Q: What does r2SCAN+rVV10 give for BaSrAuAs (F-43m)?
A: The S_vib at 50 K is 43.6 J/(mol K), the S_vib at 100 K is 96.4 J/(mol K), the S_vib at 200 K is 160.8 J/(mol K), the S_vib at 298 K is 199.6 J/(mol K), the S_vib at 600 K is 268.8 J/(mol K) and the S_vib at 1000 K is 319.6 J/(mol K).

Q: What does a learned potential, quasi-harmonic to first order, at constant pressure, on a structure that the potential relaxed and DFT didn't give for lutetium orthoborate (LuBO3) (C2/c)?
A: The molar heat capacity Cp at 300 K using a machine-learning force field is 78.5 J/(mol K).

Task: estimate the r2SCAN, harmonic, at constant volume result for RuO3 (P6322).
Answer: constant-volume heat capacity at 298 K (r2SCAN, harmonic approximation) 71.6 J/(mol K)

Q: What does r²SCAN give for PuPd (Pnma)?
A: The energy above hull (E_hull) is 12 meV atom⁻¹, the cohesive energy (E_coh) is 4.28 eV/atom, the N(EF) is 1.19 per eV per atom, the bare electronic specific heat coefficient γ is 5.62 mJ/(mol K²), the mass density is 12.44 g/cm³ and the formation energy per atom including spin-orbit coupling is -0.592 eV/atom.
In experiments on PuPd (Pnma), the density is 12.65 g/cm³ (FeB type, X-ray density, X-ray diffraction).

Q: What does PBEsol+DMFT give for a (1 1 0)-oriented surface of CrMn2Si (Fm-3m) (3.9 Å slab)?
A: The electronic heat capacity coefficient is 36.260 mJ/(mol K²).

Task: estimate the r²SCAN result for Ta3MoZn8 (P3m1).
Answer: energy above hull (E_hull) 0.0 meV atom⁻¹, cohesive energy (E_coh) 3.59 eV/atom, N(EF) 0.37 per eV per atom, bare electronic specific heat coefficient γ 10.6 mJ/(mol K²), mass density 11.24 g/cm³ and formation energy per atom including spin-orbit coupling -0.153 eV/atom

Task: estimate the PBEsol+DMFT result for a (1 0 0)-oriented surface of BaNiGa3 (I4mm) (4.4 Å slab).
Answer: electronic heat capacity coefficient 15.210 mJ/(mol K²)

Q: What does r²SCAN give for FeCo2Ni (I-4m2)?
A: The energy above hull (E_hull) is 80 meV atom⁻¹, the cohesive energy (E_coh) is 4.74 eV/atom, the N(EF) is 0.67 per eV per atom, the bare electronic specific heat coefficient γ is 6.36 mJ/(mol K²) and the mass density is 8.83 g/cm³.

Q: What does r²SCAN give for Y5Cr2C7 (Cmmm)?
A: The energy above hull (E_hull) is 50 meV atom⁻¹, the cohesive energy (E_coh) is 6.14 eV/atom, the N(EF) is 0.29 per eV per atom, the bare electronic specific heat coefficient γ is 9.5 mJ/(mol K²) and the mass density is 5.31 g/cm³.

Q: What does r²SCAN give for Ni4IrSn (C2/m)?
A: The energy above hull (E_hull) is 71 meV atom⁻¹, the cohesive energy (E_coh) is 4.86 eV/atom, the N(EF) is 0.75 per eV per atom, the bare electronic specific heat coefficient γ is 10.56 mJ/(mol K²), the mass density is 12.03 g/cm³ and the formation energy per atom including spin-orbit coupling is -0.031 eV/atom.

Task: estimate the r2SCAN+rVV10 result for Tl2Mn2SnSe6 (C2/m).
Answer: energy above hull (E_hull) 30 meV atom⁻¹, cohesive energy (E_coh) 3.44 eV/atom, N(EF) 0.33 per eV per atom, bare electronic specific heat coefficient γ 8.6 mJ/(mol K²), mass density 6.51 g/cm³ and formation energy per atom including spin-orbit coupling -0.569 eV/atom

Task: estimate the r²SCAN result for Mg5HfPt6 (Cmmm).
Answer: cohesive energy (E_coh) 5.05 eV/atom, N(EF) 0.23 per eV per atom, bare electronic specific heat coefficient γ 6.5 mJ/(mol K²), mass density 12.74 g/cm³ and formation energy per atom including spin-orbit coupling -0.933 eV/atom

Q: What does PBEsol+DMFT give for a (1 1 0)-oriented surface of W3Cr (Fm-3m) (4.4 Å slab)?
A: The electronic heat capacity coefficient is 14.192 mJ/(mol K²).

Q: What does r²SCAN give for NiCuSb2 (P-3m1)?
A: The S_vib at 50 K is 17.6 J/(mol K), the S_vib at 100 K is 56.0 J/(mol K), the S_vib at 200 K is 114.0 J/(mol K), the S_vib at 298 K is 151.6 J/(mol K), the S_vib at 600 K is 220.0 J/(mol K) and the S_vib at 1000 K is 270.4 J/(mol K).

Task: estimate the r²SCAN result for YPt2GeSi (P4/nmm).
Answer: energy above hull (E_hull) 11 meV atom⁻¹, cohesive energy (E_coh) 5.85 eV/atom, N(EF) 0.48 per eV per atom, bare electronic specific heat coefficient γ 5.65 mJ/(mol K²), mass density 10.83 g/cm³ and formation energy per atom including spin-orbit coupling -1.034 eV/atom

Task: estimate the r2SCAN+rVV10 result for BiHfS3 (Pnma).
Answer: energy above hull (E_hull) 146 meV atom⁻¹, cohesive energy (E_coh) 4.78 eV/atom, N(EF) 0.27 per eV per atom, bare electronic specific heat coefficient γ 3.20 mJ/(mol K²), mass density 5.80 g/cm³ and formation energy per atom including spin-orbit coupling -1.064 eV/atom

Task: estimate the harmonic phonons in HSE06 (as a correction to r2SCAN's) result for Si4B12O13 (P-3m1).
Answer: upper-to-lower edge frequency ratio of the lowest phonon band gap (HSE06, 1 if no gap) 1.06, harmonic ZPVE at the HSE06 level 123.3 meV atom⁻¹, vibrational entropy at 298 K (HSE06) 290 J/(mol K) and HSE06 harmonic constant-volume heat capacity CV at 298 K 365 J/(mol K)

Q: What does r²SCAN give for Mn2Hf3S8 (C2/m)?
A: The CV at 50 K is 79 J/(mol K), the CV at 100 K is 177 J/(mol K), the CV at 200 K is 268 J/(mol K), the CV at 298 K is 296 J/(mol K), the CV at 600 K is 317 J/(mol K) and the CV at 1000 K is 321 J/(mol K).

Task: estimate the PBEsol+DMFT result for CoRuAg16 (C2/m).
Answer: electronic heat capacity coefficient 17.06 mJ/(mol K²)

Task: estimate the r²SCAN result for Cd2Si2As3P (C2).
Answer: CV at 50 K 56.0 J/(mol K), CV at 100 K 107.2 J/(mol K), CV at 200 K 159.2 J/(mol K), CV at 298 K 178.4 J/(mol K), CV at 600 K 193.6 J/(mol K) and CV at 1000 K 197.6 J/(mol K)

Task: estimate the PBEsol+DMFT result for CoAgSn4 (P4/mmm) (with the lattice vectors of CoCuSn4).
Answer: electronic heat capacity coefficient 6.792 mJ/(mol K²)

Q: What does PBEsol+DMFT give for a (1 0 0)-oriented surface of YFe2GeP (I4mm) (7.7 Å slab)?
A: The electronic heat capacity coefficient is 32.470 mJ/(mol K²).

Q: What does PBEsol+DMFT give for CoNiSi2 (Pmm2) (1 + 1 superlattice)?
A: The electronic heat capacity coefficient is 5.496 mJ/(mol K²).

Task: estimate the PBEsol+DMFT result for RhMg (R-3m).
Answer: electronic heat capacity coefficient 2.434 mJ/(mol K²)

Task: estimate the r²SCAN result for LaGaSn (Cc).
Answer: energy above hull (E_hull) 28 meV atom⁻¹, cohesive energy (E_coh) 4.13 eV/atom, N(EF) 0.06 per eV per atom, bare electronic specific heat coefficient γ 0.45 mJ/(mol K²), mass density 6.75 g/cm³ and formation energy per atom including spin-orbit coupling -0.786 eV/atom

Task: estimate the r²SCAN result for Ti4Nb4Ir (I4/mmm).
Answer: energy above hull (E_hull) 41 meV atom⁻¹, cohesive energy (E_coh) 5.96 eV/atom, N(EF) 1.39 per eV per atom, bare electronic specific heat coefficient γ 29.61 mJ/(mol K²), mass density 8.27 g/cm³ and formation energy per atom including spin-orbit coupling -0.232 eV/atom

Task: estimate the r²SCAN result for CaCo4Zn8 (I4/mmm).
Answer: energy above hull (E_hull) 29 meV atom⁻¹, cohesive energy (E_coh) 2.65 eV/atom, N(EF) 0.30 per eV per atom, bare electronic specific heat coefficient γ 9.1 mJ/(mol K²) and mass density 7.23 g/cm³

Task: estimate the PBEsol+DMFT result for Cr3Fe5 (Cmmm).
Answer: electronic heat capacity coefficient 52.752 mJ/(mol K²)

Q: What does r²SCAN give for Ca2Pd2Pt2As3 (I-4m2)?
A: The energy above hull (E_hull) is 5 meV atom⁻¹, the cohesive energy (E_coh) is 4.50 eV/atom, the N(EF) is 0.36 per eV per atom, the bare electronic specific heat coefficient γ is 7.65 mJ/(mol K²), the mass density is 8.50 g/cm³ and the formation energy per atom including spin-orbit coupling is -0.887 eV/atom.

Task: estimate the r²SCAN result for 6H-perovskite Ba3LuRu2O9.
Answer: S_vib at 50 K 34 J/(mol K), S_vib at 100 K 114 J/(mol K), S_vib at 200 K 258 J/(mol K), S_vib at 298 K 372 J/(mol K), S_vib at 600 K 604 J/(mol K) and S_vib at 1000 K 789 J/(mol K)

Task: estimate the r²SCAN result for Ti6CN2 (P4_2/mnm).
Answer: CV at 50 K 11.7 J/(mol K), CV at 100 K 61.2 J/(mol K), CV at 200 K 135.0 J/(mol K), CV at 298 K 171.9 J/(mol K), CV at 600 K 208.8 J/(mol K) and CV at 1000 K 218.7 J/(mol K)

Q: What does r2SCAN+rVV10 give for Pd2CrTe6 (C2/m)?
A: The energy above hull (E_hull) is 48 meV atom⁻¹, the cohesive energy (E_coh) is 3.39 eV/atom, the N(EF) is 0.32 per eV per atom, the bare electronic specific heat coefficient γ is 6.84 mJ/(mol K²), the mass density is 7.08 g/cm³ and the formation energy per atom including spin-orbit coupling is -0.316 eV/atom.